HSE06 + spin-orbit coupling gives holes in the valence band of beta-HgCrO$_{4}$ a thermopower S with 1e+18 carriers/cm³ at 300 K of 549 uV/K, a thermopower S with 1e+19 carriers/cm³ at 300 K of 353 uV/K, a thermopower S with 1e+20 carriers/cm³ at 300 K of 179 uV/K and a thermopower S with 1e+21 carriers/cm³ at 300 K of 96 uV/K.